First-principles data

Calculations on SrFI (space group P4/nmm) with SevenNet-0+D3(BJ) (machine-learned potential) yield a unit cell volume of 159.6 Å³, a number of atoms in the cell of 6 and a volume per atom of 26.60 Å³.

With HISS, we obtain for intermetallic W4Ag (space group I4/m) a cell volume of 160.0 Å³, a number of atoms in the cell of 10 and a volume per atom of 16.00 Å³.

Calculations on the copper aluminum oxide Cu3AlO6 (space group Ia-3) with r²SCAN yield a unit cell volume (80 atoms) of 760.0 Å³ and a volume per atom of 9.500 Å³.

With GFN1-xTB (tight binding), we obtain for Sn5Ge4C (space group R3m) a unit cell volume (hexagonal axes) of 746.0 Å³, a number of formula units Z of 3 and a volume per atom of 24.87 Å³.

Calculations on Ti3Pd4NiSi8 (space group Pm) with PET-OMat-S (machine-learned potential) yield a unit cell volume (16 atoms) of 234.3 Å³ and a volume per atom of 14.64 Å³.

Calculations on the potassium actinium chloride KAcCl4 (space group Imma) with MACE-MPA-0 (machine-learned potential) yield a unit cell volume (Z = 8) of 1551 Å³.

With r2SCAN+rVV10, we obtain for LiBeN (space group P63mc) a conventional cell volume of 49.02 Å³, a number of formula units Z of 2 and a volume per atom of 8.170 Å³.

With r²SCAN, we obtain for cobalt arsenic sulfide (CoAsS) (space group P213) a unit cell volume of 171.8 Å³, a number of atoms in the cell of 12 and a volume per atom of 14.32 Å³.

With rev-vdW-DF2, we obtain for GeF2 (space group P212121) a volume of the unit cell (Z = 4) of 188.8 Å³.

With r²SCAN, we obtain for Ta6VCr2Co3 (space group Immm) (remark: doubtful) a unit cell volume (Z = 2) of 351.0 Å³.

Calculations on the magnesium cadmium sulfide MgCd2S3 (space group P-3m1) with LDA+U yield a conventional cell volume of 110.2 Å³ and a number of atoms in the cell of 6.

Calculations on CdIn2GeAs4 (space group I-42m) with PET-OMat-S+D3(BJ) (machine-learned potential) yield a unit cell volume of 431.3 Å³ and a number of atoms in the cell of 16.

Calculations on the strontium lanthanum vanadium oxide SrLaVO4 (space group I4mm) with r2SCAN+U yield a unit cell volume of 189.6 Å³ and a number of atoms in the cell of 14.

With r2SCAN+U+rVV10, we obtain for the iron ruthenium chloride FeRuCl6 (space group P312) a volume of the unit cell (8 atoms) of 181.1 Å³.

Calculations on TiPd6Ge3Si3 (space group P-6m2) with PET-OMat-S (machine-learned potential) yield a unit cell volume (Z = 1) of 208.7 Å³.

With r²SCAN, we obtain for intermetallic Cr2CoNi9 (space group P4/mmm) a unit cell volume of 131.4 Å³ and a number of formula units Z of 1.

With GGA-PBE, we obtain for ZnIn2S4 (space group Cm) a unit-cell volume (14 atoms) of 331.0 Å³.

Calculations on the scandium gallium aluminum oxide Sc2GaAlO6 (space group R3) with SevenNet-l3i5 (machine-learned potential) yield a unit cell volume (hexagonal axes) of 315.6 Å³ and a number of atoms in the cell of 30.

Calculations on Ag3SnI2F6 (space group C2/m) with r²SCAN yield a unit cell volume (Z = 2) of 472.1 Å³ and a volume per atom of 19.67 Å³.

Calculations on the gold vanadium antimonide Au2VSb (space group C2/m) with r2SCAN+rVV10 yield a cell volume (Z = 12) of 920.2 Å³.

With r2SCAN+D4+SOC, we obtain for cuprous telluride (Cu2Te) (space group Cmcm) a unit cell volume (Z = 4) of 233.7 Å³.

Calculations on CoAgCu3 (space group R3m) with HSE03 yield a volume of the conventional unit cell (hexagonal axes, Z = 3) of 203.0 Å³.

With PET-OMAD-S+D3(BJ) (machine-learned potential), we obtain for Cu2CdGeS3Te (space group Cm) a cell volume of 328.1 Å³ and a number of atoms in the cell of 16.

Calculations on intermetallic Ti2AuZn3 (space group Fmmm) with r²SCAN yield a unit cell volume (Z = 8) of 744.5 Å³.

With r2SCAN+rVV10, we obtain for Ge5Te6 (space group C2/m) a unit cell volume of 591.6 Å³ and a number of formula units Z of 2.

Calculations on GeSc2Se4 (space group I-4m2) with LDA yield a cell volume of 309.2 Å³, a number of atoms in the cell of 14 and a volume per atom of 22.08 Å³.

With MACE-MPA-0 (machine-learned potential), we obtain for DyAgSi (space group P-62m) a volume of the unit cell of 180.9 Å³ and a number of atoms in the cell of 9.

Calculations on the molybdenum chloride MoCl6 (space group P-31m) with optB86b-vdW yield a volume of the conventional unit cell of 169.6 Å³ and a number of atoms in the cell of 7.

With r²SCAN, we obtain for intermetallic Ti4MoIr5 (space group P4/mmm) a conventional cell volume (Z = 1) of 148.4 Å³.

Calculations on AgCu2N (space group P4/mmm) with PET-OMat-S (machine-learned potential) yield a volume of the unit cell of 63.04 Å³ and a number of formula units Z of 1.

With r²SCAN, we obtain for intermetallic Ta2Ru6AlZn3 (space group I4mm) a volume of the unit cell of 340.2 Å³ and a number of formula units Z of 2.

Calculations on intermetallic ZrRh3 (space group R-3m) with GGA-PBEsol yield a cell volume V (hexagonal axes) of 178.6 Å³, a number of atoms in the cell of 12 and a volume per atom of 14.88 Å³.